Simulation summary

formula, space group, method, result
tetragonal Ga6 Ni1 Sr1, P4/mmm, r²SCAN, energy above hull 21 meV/atom; cohesive energy 3.35 eV/atom; states at Fermi level 0.25 per eV per atom; unenhanced Sommerfeld coefficient 4.64 mJ/(mol K²); density 6.41 g/cm³
U3Co3Sb4, I-43d, r²SCAN, energy above hull 0.0 meV/atom; cohesive energy 4.55 eV/atom; states at Fermi level 0.37 per eV per atom; unenhanced Sommerfeld coefficient 8.7 mJ/(mol K²); density 11.09 g/cm³; formation energy with spin-orbit coupling -0.499 eV/atom
hexagonal Al3 Hf3 Ni1 Pd1 Rh1, P-6, r²SCAN, energy above hull 0.0 meV/atom; cohesive energy 5.69 eV/atom; states at Fermi level 0.30 per eV per atom; unenhanced Sommerfeld coefficient 6.39 mJ/(mol K²); density 9.88 g/cm³; formation energy with spin-orbit coupling -0.799 eV/atom
rhombohedral Ni15 Sr2 Zn2, R-3m, r²SCAN, energy above hull 47 meV/atom; cohesive energy 4.04 eV/atom; states at Fermi level 1.00 per eV per atom; unenhanced Sommerfeld coefficient 44.8 mJ/(mol K²); density 7.94 g/cm³
monoclinic Ga1 Mg3 Pd1, Pm, r²SCAN, energy above hull 84 meV/atom; cohesive energy 2.75 eV/atom; states at Fermi level 0.28 per eV per atom; unenhanced Sommerfeld coefficient 3.30 mJ/(mol K²); density 4.48 g/cm³
orthorhombic Ba1 Fe5 O15 Sr4, Cmmm, r2SCAN+U, energy above hull 12 meV/atom; states at Fermi level 0.12 per eV per atom; unenhanced Sommerfeld coefficient 7.2 mJ/(mol K²); density 5.76 g/cm³
trigonal Ir2 Ti3 Zn1, P-3m1, r²SCAN, energy above hull 48 meV/atom; cohesive energy 5.66 eV/atom; states at Fermi level 0.83 per eV per atom; unenhanced Sommerfeld coefficient 11.70 mJ/(mol K²); density 10.84 g/cm³; formation energy with spin-orbit coupling -0.694 eV/atom
monoclinic Ca2 Ni1 O6 Pt1, P21/c, r2SCAN+U, energy above hull 59 meV/atom; states at Fermi level 0.42 per eV per atom; unenhanced Sommerfeld coefficient 9.9 mJ/(mol K²); density 6.30 g/cm³; formation energy with spin-orbit coupling -1.847 eV/atom
tetragonal In3 Mg1 Pd12, P4/mmm, r²SCAN, energy above hull 28 meV/atom; cohesive energy 4.10 eV/atom; states at Fermi level 0.78 per eV per atom; unenhanced Sommerfeld coefficient 29.6 mJ/(mol K²); density 10.82 g/cm³
Y6GeP2Se3, C2/m, r²SCAN, energy above hull 1 meV/atom; cohesive energy 5.49 eV/atom; states at Fermi level 0.29 per eV per atom; unenhanced Sommerfeld coefficient 8.3 mJ/(mol K²); density 5.23 g/cm³
K4NaCe3S8, R-3m, r2SCAN+rVV10, energy above hull 13 meV/atom; cohesive energy 4.56 eV/atom; states at Fermi level 0.92 per eV per atom; unenhanced Sommerfeld coefficient 34.6 mJ/(mol K²); density 3.32 g/cm³
hexagonal Cu1 La1 Si1, P63/mmc, r²SCAN, energy above hull 0.0 meV/atom; cohesive energy 4.83 eV/atom; states at Fermi level 0.29 per eV per atom; unenhanced Sommerfeld coefficient 2.07 mJ/(mol K²); density 5.93 g/cm³
YNi2Sb, P63/mmc, r²SCAN, energy above hull 137 meV/atom; cohesive energy 4.60 eV/atom; states at Fermi level 0.47 per eV per atom; unenhanced Sommerfeld coefficient 4.44 mJ/(mol K²); density 7.80 g/cm³; formation energy with spin-orbit coupling -0.604 eV/atom
tetragonal Ge3 La2 Li1 Pt4, P-4m2, r²SCAN, energy above hull 0.0 meV/atom; cohesive energy 5.41 eV/atom; states at Fermi level 0.47 per eV per atom; unenhanced Sommerfeld coefficient 11.0 mJ/(mol K²); density 11.13 g/cm³; formation energy with spin-orbit coupling -1.007 eV/atom
monoclinic C2 Nb1 Zr2, C2/m, r²SCAN, energy above hull 81 meV/atom; cohesive energy 7.36 eV/atom; states at Fermi level 0.47 per eV per atom; unenhanced Sommerfeld coefficient 5.55 mJ/(mol K²); density 6.69 g/cm³
Cr3O(PO4)3, P21/m, r2SCAN+U, energy above hull 72 meV/atom; states at Fermi level 0.22 per eV per atom; unenhanced Sommerfeld coefficient 9.9 mJ/(mol K²); density 3.28 g/cm³
FeCo4Zn2, Cmmm, r²SCAN, energy above hull 95 meV/atom; cohesive energy 3.79 eV/atom; states at Fermi level 0.63 per eV per atom; unenhanced Sommerfeld coefficient 10.29 mJ/(mol K²); density 8.21 g/cm³
trigonal Ge2 S5 Sb2, P-3m1, r2SCAN+rVV10, energy above hull 141 meV/atom; cohesive energy 3.42 eV/atom; states at Fermi level 0.12 per eV per atom; unenhanced Sommerfeld coefficient 2.52 mJ/(mol K²); density 4.44 g/cm³; formation energy with spin-orbit coupling -0.179 eV/atom
BiCu2O3, C2/m, r2SCAN+U, energy above hull 97 meV/atom; states at Fermi level 0.04 per eV per atom; unenhanced Sommerfeld coefficient 0.54 mJ/(mol K²); density 7.98 g/cm³; formation energy with spin-orbit coupling -0.831 eV/atom
rhombohedral Am1 K1 Se2, R-3m, r2SCAN+rVV10, energy above hull 0.0 meV/atom; cohesive energy 4.01 eV/atom; states at Fermi level 0.63 per eV per atom; unenhanced Sommerfeld coefficient 6.00 mJ/(mol K²); density 6.11 g/cm³; formation energy with spin-orbit coupling -1.809 eV/atom
cubic Fe2 Hf1 Sn1, Fm-3m, r²SCAN, energy above hull 111 meV/atom; cohesive energy 4.83 eV/atom; states at Fermi level 0.56 per eV per atom; unenhanced Sommerfeld coefficient 5.28 mJ/(mol K²); density 10.86 g/cm³; formation energy with spin-orbit coupling -0.091 eV/atom
monoclinic Bi1 Ge2 Pd8, C2/m, r²SCAN, energy above hull 8 meV/atom; cohesive energy 4.28 eV/atom; states at Fermi level 0.39 per eV per atom; unenhanced Sommerfeld coefficient 10.0 mJ/(mol K²); density 11.28 g/cm³; formation energy with spin-orbit coupling -0.366 eV/atom
trigonal Cu1 I1 O6 Tl1, P312, r²SCAN, energy above hull 15 meV/atom; cohesive energy 3.20 eV/atom; states at Fermi level 0.17 per eV per atom; unenhanced Sommerfeld coefficient 3.51 mJ/(mol K²); density 7.37 g/cm³; formation energy with spin-orbit coupling -0.481 eV/atom
Y6AsTe3Se2, C2/m, r2SCAN+rVV10, energy above hull 23 meV/atom; cohesive energy 5.31 eV/atom; states at Fermi level 0.36 per eV per atom; unenhanced Sommerfeld coefficient 10.2 mJ/(mol K²); density 6.01 g/cm³; formation energy with spin-orbit coupling -1.801 eV/atom